Calculations on V₄C₂SbS (P-6m2, No. 187) with DFT (r2SCAN) yield an occupation n_3d per V atom of 3.9, an EF-referenced center of mass of the occupied V 3d partial DOS of -2.90 eV, an occupation n_2p per C atom of 3.4, an EF-referenced center of mass of the occupied C 2p partial DOS of -4.53 eV, an occupation n_5s per Sb atom of 1.6 and an EF-referenced center of mass of the occupied Sb 5s partial DOS of -10.23 eV.
Calculations on a cubic iridium(100) contact to hexagonal aluminum nitride (10-10), coincidence cell 2 with r²SCAN+rVV10 with HSE06 band edges (remark: this method failed a lab check: a barrier's change between two metals on one substrate) yield a Schottky barrier Φn of 3.37 eV and a Schottky barrier Φp of 2.28 eV.
Calculations on BaSr₂Pd₂ (Cmc2₁, No. 36) with r²SCAN+rVV10 yield an energy above the convex hull of 36 meV/atom, a cohesive energy (E_coh) of 3.47 eV/atom and a crystal density of 5.18 g/cm^3.
Calculations on the γ-Bi₂MoO₆(120)/tetragonal copper gallium diselenide (103) interface with r²SCAN+rVV10 with HSE06 band edges yield a VBM of the film relative to the substrate of -1.98 eV and a CBM of the film relative to the substrate of -0.297 eV.
Calculations on MgAu₈Al₂ (C2/m, No. 12) with DFT (r2SCAN) yield a second-order elastic constant C44 of 35.6 GPa, a second-order elastic constant C55 of 15.3 GPa, a second-order elastic constant C66 of 43.7 GPa, a second-order elastic constant C15 of 6.8 GPa, a second-order elastic constant C25 of 10.3 GPa and a second-order elastic constant C35 of 2.4 GPa.
With DFT (r2SCAN), we obtain for Pr₃Ni₄Ge₄ (Immm, No. 71) a plasma energy of 3.47 eV, an rms Fermi velocity ⟨v_F²⟩^(1/2) of 3.55 ×10⁵ m/s, a resistivity–mean free path product (ρλ) of 15.4 ×10⁻¹⁶ Ω m², a smallest intraband plasma frequency of 2.89 eV, a Drude plasma energy (maximum over directions) of 3.75 eV and a resistivity scaling figure of merit ρλ for the best axis of 12.8 ×10⁻¹⁶ Ω m².
Calculations on Y₂ScTe₄ (C2/m, No. 12) with hybrid DFT (HSE06) yield a theoretical band gap of 0.14 eV.
Calculations on Mn₃Ir (Pmmn, No. 59) with DFT (r2SCAN) yield a bare Drude plasma energy of 3.47 eV, a lowest bare plasma energy over all polarisations of 3.19 eV, a solar absorptance αs (opaque) of 43 %, a VLT (10 nm film) of 21 % and an average imaginary part of the interband relative permittivity (800–2500 nm) of 38.
With r²SCAN+rVV10 with HSE06 band edges, we obtain for Li on Cd's site in chalcopyrite CdSnP2 (I-42d) (in the growth that favours it most) a defect formation energy with EF halfway between the VBM and CBM of 0.53 eV.
Calculations on Sc5Ni2Pd (I4/mcm) with DFT (r2SCAN) yield a zz component of the Ni electric-field-gradient tensor in its principal axis system of -4.53 ×10²¹ V/m², an EFG asymmetry parameter η at the Ni site of 0.39, a magnitude of the Ni quadrupole coupling constant of 17.7 MHz, a maximum nickel nuclear quadrupole resonance (NQR) frequency of 9.10 MHz, a zz component of the Pd electric-field-gradient tensor in its principal axis system of -1.28 ×10²¹ V/m² and an EFG asymmetry parameter η at the Pd site of 0.00.
Calculations on PbCd₂ZnF₈ (P2/m, No. 10) with DFT (r2SCAN) yield a theoretical minimum vertical gap between the valence and conduction bands of 4.25 eV and a theoretical band gap with SOC of 3.78 eV.
With r²SCAN with HSE06 band edges, we obtain for the point defect Hᵢ in Sr₂Bi₂O₂Se₃ (C2/m, No. 12) a (+/−) thermodynamic transition level above the valence band edge of 1.28 eV and a (+/−) thermodynamic transition level below the conduction band edge of 0.41 eV.
Calculations on Ti₄N₃ (Cmmm, No. 65) ([010] axis strained uniaxially by -0.75%) with DFT (PBEsol) yield a lowest zone-centre optic mode frequency (negative when imaginary) of 230.1 cm⁻¹.
Calculations on the (111) surface of FeAl2 (Fddd) (ending in Al over Al and Fe, from the bulk band edges) with hybrid DFT (HSE06) yield a VBM depth below vacuum of 4.24 eV.
With r²SCAN+rVV10 with HSE06 band edges, we obtain for the point defect Gaᵢ in CuAu-type InGaAs₂ (in the growth regime where the defect forms most readily) (remark: further charges may be stable) a defect formation energy with EF halfway between the VBM and CBM of 2.06 eV.
With GAM, we obtain for the (11-20) surface of Au₂Zn₃ (P-3m1, No. 164) (d_slab = 8.6 Å) a work function φ of 4.33 eV.
With DFT (r2SCAN), we obtain for RbAgHfTe₂S (P2₁/m, No. 11) a magnetization M of 0.00 μ_B/atom.
With DFT (r2SCAN), we obtain for La₂ZnO₂ (I4/mmm, No. 139) a CIE 1976 lightness of 56, a CIE a* of -13, a b* value of 7 and a metric chroma C*ab of 15.
With DFT (r2SCAN), we obtain for MnFeGe₂ (Imm2, No. 44) a crystal density of 7.19 g/cm^3, a signed distance to the hull of all other phases (positive above) of 55 meV/atom, a cohesive energy (E_coh) of 3.98 eV/atom and a D(EF) of 0.41 per eV per atom.
With DFT (r2SCAN), we obtain for Nb₄Mo₃Re (Pmmm, No. 47) a mean atomic volume of 16.6 A^3/atom.
With DD-RSH-CAM, we obtain for the point defect As_S in CuGa₂AsS₂ (I-4m2, No. 119) (remark: further charges may be stable) a (0/−) thermodynamic transition level above the valence band edge of 1.11 eV and a (0/−) thermodynamic transition level below the conduction band edge of 0.38 eV.
With r²SCAN+rVV10, we obtain for BaBiBSe4 (C2/m) a conduction-band density-of-states effective mass of 3.5 m_e, an effective density of states at the conduction band edge at 300 K of 1.7e+20 cm⁻³, an energy separation to the next conduction band of 0.02 eV, a hole effective mass of 0.67 m_e, a hole density-of-states effective mass of 0.92 m_e and an effective valence band density of states (300 K) of 2.2e+19 cm⁻³.
Calculations on TlCdI₃ (Pnma, No. 62) with r²SCAN+rVV10 yield an energy above the convex hull of 2 meV/atom, a cohesive energy (E_coh) of 2.33 eV/atom, a crystal density of 6.44 g/cm^3 and a formation energy per atom including spin-orbit coupling of -0.677 eV/atom.
Calculations on BaCaCrF₇ (P2/c, No. 13) with r²SCAN+U yield a compression modulus of 65 GPa.
Calculations on electrons in Pb2HgO2Cl2 (C2/m) with r²SCAN+SOC yield a maximum power factor divided by relaxation time at 300 K of 9.2 ×10¹⁰ W/(m K² s), a maximum power factor divided by relaxation time at 600 K of 26 ×10¹⁰ W/(m K² s) and a maximum power factor divided by relaxation time at 900 K of 41 ×10¹⁰ W/(m K² s).
With AM05, we obtain for CaLaPdZn2 (Imm2) (+2.4% biaxial strain in the (100) plane) an electronic DOS in a window of about ±0.2 eV centered on the Fermi energy of 0.727 states/eV per atom.
Calculations on ThGeSe (I4/mmm, No. 139) with PBEsol+SOC yield an energy of the highest-frequency phonon mode of 24 meV.
With r²SCAN+rVV10, we obtain for cubic CsHgF₃(100)/rhombohedral barium hexafluoronickelate(IV) (11-20) a W_sep of 0.548 J/m2, a shortest distance across the interface of 2.30 Å and an interface dipole (ID) of -0.877 eV.
Calculations on Y₂BiSbO₈ (Cmmm, No. 65) with DFT (r2SCAN) yield a ΔE(VB1–VB2) of 0.25 eV.
Calculations on KCdNiCl6 (C2) with r²SCAN+U+rVV10 yield an effective mass of holes in the a direction of 8.8 m_e and a mh* along b of 23 m_e.
Calculations on MgIr₃P₂ (C2/m, No. 12) with DFT (r2SCAN) yield a D(EF) of 0.24 per eV per atom.
Calculations on C₁₂H₈Hg₂I₄N₆ (P-1, No. 2) with r²SCAN+rVV10 yield an electron effective mass me* at 2° to [1−10] of 24 m_e.